Task: estimate the DFT (r2SCAN) result for AlBAsSb [R3m, rhombohedral] (remark: doubtful: the cell's symmetry or starting geometry may have kept it from a lower structure).
Answer: cell volume (hexagonal axes) 255.2 Å³ and number of atoms in the cell 12

Q: What does DFT (r2SCAN) give for CsBaPdO3 [C2/m]?
A: The unit-cell volume (24 atoms) is 467.8 Å³.

Q: What does DFT (r2SCAN) give for BaNi2Ge [Pmmn, orthorhombic]?
A: The unit-cell volume (8 atoms) is 213.3 Å³.

Q: What does DFT (r2SCAN) give for Hf2Nb3Ir3 [P6_3/mcm, hexagonal]?
A: The volume of the conventional unit cell is 285.3 Å³ and the number of formula units Z is 2.

Task: estimate the DFT (r2SCAN) result for calcium oxide [P6_3/mmc, hexagonal].
Answer: cell volume 55.49 Å³ and number of formula units Z 2

Task: estimate the PBE0 result for LiScTi2O6 [R-3, rhombohedral].
Answer: unit cell volume (hexagonal axes) 348.9 Å³ and number of formula units Z 3

Q: What does PET-OMat-S (machine-learned potential) give for germanium carbide [R-3m, rhombohedral]?
A: The cell volume V (hexagonal axes, 12 atoms) is 150.8 Å³ and the volume per atom is 12.57 Å³.

Q: What does DFT-PBEsol give for PtNiCu [P3m1, trigonal]?
A: The unit cell volume (3 atoms) is 37.66 Å³.

Q: What does DFT (r2SCAN) give for TiTaPd6 [P4/mmm]?
A: The unit-cell volume (Z = 1) is 120.6 Å³.

Task: estimate the DFT (r2SCAN) result for PrPt5 [P6/mmm, hexagonal].
Answer: unit cell volume 111.2 Å³, number of atoms in the cell 6 and volume per atom 18.53 Å³

Task: estimate the hybrid DFT (HSE06) result for MgHg2Te3 [Cc].
Answer: cell volume 835.2 Å³ and number of atoms in the cell 24

Q: What does DFT (r2SCAN) give for Ag4Cd2SiGeS8 [Pm]?
A: The cell volume V (16 atoms) is 361.6 Å³.